- trigonal AgPd₂S₃ in P-3m1, trigonal: G0W0@r2SCAN min. Eg^dir (G0W0, r2SCAN start) 0.50 eV, energy of the minimum direct gap above Eg in r²SCAN-based G₀W₀ 0.14 eV
- orthorhombic SrNdGaO₄ in Aem2, orthorhombic, start: r²SCAN: G0W0@r2SCAN (remark: 4f levels left out) min. Eg^dir (G0W0, r2SCAN start) 5.94 eV, energy of the minimum direct gap above Eg in r²SCAN-based G₀W₀ 0.10 eV
- SiC in R-3: G0W0@r2SCAN min. Eg^dir (G0W0, r2SCAN start) 4.38 eV, energy of the minimum direct gap above Eg in r²SCAN-based G₀W₀ 0.11 eV [experiment: SiC (cubic, F-43m): smallest direct gap 6.0 eV (300 K)]
- monoclinic Rb₅Ti₄O₆F₉ in Cm, monoclinic, start: r²SCAN: G0W0@r2SCAN min. Eg^dir (G0W0, r2SCAN start) 4.80 eV, energy of the minimum direct gap above Eg in r²SCAN-based G₀W₀ 0.00 eV